DFT results

InAl5P6 (C222), -2.25% equibiaxial strain in (001), other strain components zero by r2SCAN => electron effective mass 0.34 m_e
Sr4AuIn (Pnma) by r2SCAN => net spin moment (with spin-orbit coupling) 0.44 μB per formula unit
Nb3Ru2Mo4 (P-3m1) by r2SCAN => density 10.06 g/cm³, mean distance to the nearest neighbour 2.717 Å, lattice constant a 4.485 Å, lattice constant c 8.189 Å, mean distance from the Ru site to its 14 nearest neighbours 2.921 Å
CaSnIrO6 (P-31c) by r2SCAN => bulk over shear modulus 2.12, longitudinal sound speed 5.27 km/s, transverse sound speed 2.84 km/s, mean sound speed 3.17 km/s, Debye temperature 398 K, minimum lattice thermal conductivity 1.1 W/(m K)
K2IrF6 (P-3m1) by r2SCAN => vibrational free energy (50 K) 42 meV/atom, vibrational free energy (100 K) 38 meV/atom, vibrational free energy (200 K) 21 meV/atom, vibrational free energy (298 K) -6 meV/atom, vibrational free energy (600 K) -130 meV/atom, vibrational free energy (1000 K) -352 meV/atom
cubic BAs (F-43m), Be on B's site next to Be on B's site by HSE06 => net spin moment (charge 0) 0 μB, net spin moment (charge -1) 1 μB, net spin moment (charge -2) 0 μB
Ca5V3O13 (P63/m) by r2SCAN => electrons per atom (filled shells, V 3d) 3.0, band centre from the valence band top (filled shells, V 3d) -2.77 eV, electrons per atom (filled shells, O 2p) 5.0, band centre from the valence band top (filled shells, O 2p) -1.61 eV
K2CoS2 (Ibam) by r2SCAN+rVV10 => electron mass (along c) 6.4 m_e